Simulation summary

Formula; Symmetry; Method; Result
Rh6CrMg; P4/mmm; r²SCAN; mean-field estimate of the ordering temperature 602 K
Pt4PdRh3; I4/mmm; r²SCAN; mean-field estimate of the ordering temperature 534 K
Ga2CoZr3Hf3; P-62m; r²SCAN; "mean-field estimate of the ordering temperature 12 K; magnon bandwidth 45 meV"
Mo2MnFrO8; C2/m; r2SCAN+U; "mean-field estimate of the ordering temperature 14 K; Curie–Weiss temperature -11 K"